Computed values

| Formula | Space group | Functional | Result |
|---|---|---|---|
| Sc3AlN4 | P4/mmm | PBE | unit cell volume (8 atoms) 87.16 Å³ |
| hexagonal Ta6CrGa2 | No. 189 | r2SCAN | volume of the unit cell 150.2 Å³; number of atoms in the cell 9 |
| monoclinic NbS | No. 8 | r2SCAN | unit cell volume 133.8 Å³; number of formula units Z 4 |
| hexagonal LiMg2RuH7 | No. 194 | r2SCAN | volume of the conventional unit cell (22 atoms) 200.9 Å³ |
| rhombohedral CaNi12B6 | No. 166 | PBE | cell volume V (hexagonal axes, 57 atoms) 582.5 Å³ |
| monoclinic SiF4 | No. 15 | HSE06+D3 | unit cell volume 302.0 Å³; number of formula units Z 4 |
| orthorhombic CaGe | No. 63 | PBE | volume of the conventional unit cell (8 atoms) 201.1 Å³ |
| tetragonal Ba4Zn3Bi8 | No. 115 | r2SCAN+rVV10 | unit-cell volume 499.2 Å³; number of formula units Z 1 |
| triclinic H2SeCl | No. 1 | HSE06+D3(BJ) | unit cell volume (8 atoms) 157.3 Å³; volume per atom 19.67 Å³ |
| Rb3YCl6 | P42/m | r2SCAN+rVV10 | conventional cell volume (20 atoms) 601.6 Å³ |
| hexagonal Re2C | No. 194 | BLYP | unit cell volume (6 atoms) 72.78 Å³ |
| orthorhombic AuCuSn2 | No. 58 | LDA | cell volume 159.7 Å³; number of formula units Z 2 |